Simulation summary

CoIrGeSi (P2_1)
functional: r2SCAN meta-GGA
conventional cell volume (Z = 2): 103.2 Å³

Hf3Zr2Si4 (P41212)
functional: r2SCAN meta-GGA
conventional cell volume: 646.6 Å³
number of atoms in the cell: 36
volume per atom: 17.96 Å³